HSE06 + spin-orbit coupling predicts that monoclinic AgInTeSe in Cc has a σ/τ at zero doping and T = 600 K of 0.0010 ×10¹⁸ per Ω m s and a σ/τ at zero doping and T = 900 K of 0.027 ×10¹⁸ per Ω m s.

DFT-r2SCAN predicts that rhombohedral chromium titanium telluride (CrTi3Te6) in R-3 has a NN Ti–Te separation of 2.79 Å and a NN Cr–Te separation of 2.80 Å.

DFT-r2SCAN predicts that monoclinic Y6BiAs2S3 in C2/m has an arsenic 4s band centre (filled states only, Fermi level at zero) of -11.38 eV, an electron occupation of the 4p subshell per arsenic atom of 4.0, an arsenic 4p band centre (filled states only, Fermi level at zero) of -3.29 eV, an electron occupation of the 3p subshell per sulfur atom of 4.7 and a sulfur 3p band centre (filled states only, Fermi level at zero) of -5.30 eV.

r2SCAN with HSE06 band edges gives S on F's site in Ba2WO3F4 in Cc (site 4a at 0.46 0.17 0.19) (remark: further charges may be stable) a (+3/+1) defect level above the top of the valence band of 2.36 eV and a (+3/+1) defect level below the bottom of the conduction band of 2.93 eV.

DFT-r2SCAN predicts that orthorhombic BaSrCaFeO5 in Imm2 (4 GPa) (remark: doubtful) has a volume of 13.7 A^3/atom.

r2SCAN+rVV10 predicts that monoclinic LiB2N2H11 in P21/c has an electron effective mass of 1.40 m0.

DFT-r2SCAN predicts that tetragonal scandium magnesium germanide (Sc2MgGe2) in P4/mbm has a Drude plasma frequency of 2.8 eV, a root mean square electron velocity on the Fermi surface of 0.45 ×10⁶ m/s, a logarithmic moment ω_ln of the Eliashberg function of 21 meV, a λ-weighted rms phonon frequency √⟨ω²⟩ of 24 meV, a λ⟨(ħω)²⟩ of 100 meV² and a λ-weighted median phonon energy of 23 meV.

r2SCAN+rVV10 predicts that triclinic Ge4SeS3 in P-1 has a magnetic moment of 0.00 μB/atom.

DFT-r2SCAN predicts that orthorhombic intermetallic Sc2Ni3Zn4 in Fmmm has a bare intraband plasma frequency ħω_p of 3.79 eV, a minimum Drude plasma frequency over polarization directions of 2.68 eV, a position of the lowest plasmon resonance of 12.71 eV, a −Re(ε)/Im(ε) at a wavelength of 633 nm of 0.51, a solar absorptance of an opaque sample of 34 % and a T_vis of a 10 nm film of 23 %.

DFT-PBEsol predicts that trigonal V2Nb2CN in P3m1 has a DOS within ~0.2 eV of E_F of 0.464 states/eV per atom, a VRH shear modulus G of 114.4 GPa, a Young's modulus (Voigt–Reuss–Hill average) of 295.6 GPa, a second-order elastic constant C11 of 440.6 GPa, a second-order elastic constant C12 of 133.1 GPa and a second-order elastic constant C13 of 137.0 GPa.

DFT-PBEsol gives rhombohedral La3Se2SF3 in R32 a volume of 20.2 A^3/atom.

r2SCAN+U gives BaFe2(PO4)2 in P1 a mass-specific isochoric heat capacity at 298 K of 0.512 J g⁻¹ K⁻¹.

DFT-r2SCAN predicts that BaAu2F8 in I422 has a mass-specific isochoric heat capacity at 298 K of 0.341 J g⁻¹ K⁻¹.

DFT-PBEsol predicts that the (0001) surface of La8Ir3 in R-3 (8.1 Å film) has a surface formation energy of 0.75 J m⁻².

r2SCAN with HSE06 band edges predicts that F at the O position (F_{O}) in orthorhombic MgTe2O5 in Pbcn (Wyckoff position 8d at (0.19, 0.21, 0.18), chemical potential limit that minimizes the defect formation energy) has a defect formation energy E^f for a mid-gap Fermi level of 1.22 eV.

DFT-r2SCAN predicts that trigonal BiHfSbO6 in P-31c has a B_0 of 144 GPa.